rev-vdW-DF2 gives bromine on the selenium site (site 1 of 4) in 4Ha-niobium diselenide (1 in 24) a density of states within about 0.4 eV of the Fermi level of 0.730 states/eV per atom. r2SCAN shifted to the HSE06 gap predicts that AuO₄Te (C2/m, #12) has a computed onset above band gap of 0.06 eV, an onset of direct absorption at 10 per μm of 3.44 eV, a direct absorption at 589 nm of 3.9 per μm and an efficiency of an ideal solar cell 0.5 μm thick by direct absorption of 29.0 %. r2SCAN+rVV10 predicts that Br₅Fr₄K (I4/m, #87) has a field gradient Vzz (Fr) of 6.32 ×10²¹ V/m², a field gradient's asymmetry (Fr) of 0.57, a field gradient Vzz (K) of 1.23 ×10²¹ V/m², a field gradient's asymmetry (K) of 0.00, a quadrupole coupling size (K) of 1.80 MHz and a highest NQR line (K) of 0.898 MHz. HSE06 + SOC gives CB electrons in Pb₃SnTe₄ (Pm-3m, #221) a highest power factor over relaxation time (with a coefficient of at least 100 microvolt per K, 600 K) of 14 ×10¹⁰ W/(m K² s) and a highest power factor over relaxation time (with a coefficient of at least 100 microvolt per K, 900 K) of 33 ×10¹⁰ W/(m K² s).